| Crystal | Symmetry | System | Functional | Result |
|---|---|---|---|---|
| YPS(001) slab | Pnma | terminated by S over S and Y, from the bulk band edges | DFT-r2SCAN | conduction band minimum below the vacuum level 5.12 eV |
| Bi4PdO7 | C2/m | - | DFT-HSE06 | calculated energy gap 1.39 eV |